DFT results

Calculations on VWZn [P3m1] with DFT (PBEsol) yield a unit cell volume of 42.41 Å³ and a number of formula units Z of 1.